DFT results

Formula & Space group & Case & Theory & Remark & Result \\
\hline
Er10Ru10C19 & Cm & - & r²SCAN & - & intraband plasma frequency 1.85 eV; vF,rms 2.08 ×10⁵ m/s; ρλ 36.8 ×10⁻¹⁶ Ω m²; minimum plasma energy ħω_p 0.54 eV; ωp,max 2.89 eV; product of bulk resistivity and mean free path (ρ0λ) along the optimal axis 17.3 ×10⁻¹⁶ Ω m² \\
Ca2Ni2Cu & Immm & - & rMS-RPBEl & doubtful: it includes the strain energy of another functional's geometry & ΔEf 0.0 eV/atom \\
WRh6Pt & C2/m & - & r²SCAN & - & real relative permittivity (n² − k²) at 633 nm -23; Im(ε) at 633 nm 38 \\
MnFe3Si8 & P4/mmm & - & r2SCAN+SOC & - & magnetocrystalline anisotropy constant -0.12 MJ/m³; anisotropy energy E_ani -0.12 meV per magnetic atom; μ₀M_spin 0.10 T \\
PtSi (101) [Pnma] on HgCdTe2 (100) [P-4m2] [zincblende (110)] & - & - & r2SCAN+rVV10 with HSE06 band edges & this method failed a lab check: a barrier's change between two metals on one substrate & Schottky barrier height for electrons -0.0309 eV; Schottky barrier height for holes 0.463 eV \\
ThNbSi3 & P63/mmc & (10-13) surface & r²SCAN & - & surface energy σ 1.6 J/m^2 \\
HfVNi4 & Pmmn & - & vdW-DF-cx & - & electronic DOS in a window of about ±0.4 eV centered on the Fermi energy 0.735 states/eV per atom \\
zirconium(IV) fluoride (ZrF4) & P21/c & positive charge carriers (holes) & r2SCAN+SOC & The holes are so heavy that they may hop rather than move in bands, which the calculation assumes & largest ratio of power factor to scattering time at 300 K 12 ×10¹⁰ W/(m K² s); largest ratio of power factor to scattering time at 600 K 11 ×10¹⁰ W/(m K² s); largest ratio of power factor to scattering time at 900 K 10 ×10¹⁰ W/(m K² s) \\
Ca4Bi2O9 & P-3c1 & absolute temperature 600 K & r²SCAN & - & median mean free path (MFP) of heat-conducting phonons 29 nm; median heat-carrier speed 2.8 km/s; κ-weighted median phonon relaxation time 11 ps \\
Mg2Ag4Ga & P1 & - & r²SCAN & - & nearest-neighbour bond length d(Ag–Ga) 2.64 Å; distance between nearest silver atoms 2.71 Å; nearest-neighbour bond length d(Mg–Ag) 2.78 Å \\
La3Ni2Rh2As4 & P-3m1 & - & r²SCAN & - & EFG tensor eigenvalue Vzz for Ni 5.37 ×10²¹ V/m²; Ni-site field-gradient asymmetry parameter 0.00; magnitude of the Ni quadrupole coupling constant 21.0 MHz; highest ν_NQR(Ni) 10.5 MHz \\
C11H9CuIN3O & P-1 & positive charge carriers (holes) & r2SCAN+SOC & The undoped crystal's own electrons and holes change the coefficient by 10 μV/K or more up to 10¹⁹ per cm³ at 900 K, and the second set's often at heavier doping and lower temperature too. Those values, of which some even have their sign reversed, hang on the gap, and on giving electrons and holes the same relaxation time. r2SCAN usually makes a gap too narrow. HSE06 gives these bands a gap of 2.62 eV; The holes are so heavy that they may hop rather than move in bands, which the calculation assumes & S (900 K, doping 1e+18 cm⁻³) -798 uV/K; S (900 K, doping 1e+20 cm⁻³) 352 uV/K \\
Sc3Si5/SiGe (100) stack & - & - & r2SCAN with HSE06 band edges & this method failed a lab check: a barrier's change between two contacts on one III–V crystal; this method failed a lab check: a barrier's change between two nitrides or other such compounds on Si or Ge & Schottky barrier height for electrons 0.308 eV; Schottky barrier height for holes 0.726 eV \\
LuRu3O9 & P21/m & (001) surface, ending in O over 2 Ru & r²SCAN & - & workfunction 5.3 eV \\
Ce2PaO4Se & P4/mmm & - & r2SCAN+U & - & mean atomic volume 18 Å^3/atom \\
La5O2NS4 & C2/m & Zr at the La position (ZrLa), atomic position 4i: 0.08, 0, 0.59 & HSE & - & (1+/0) donor level above the valence band 1.91 eV; (1+/0) donor level below the conduction band 0.36 eV; (0/1-) acceptor level above the valence band 2.24 eV; (0/1-) acceptor level below the conduction band 0.03 eV \\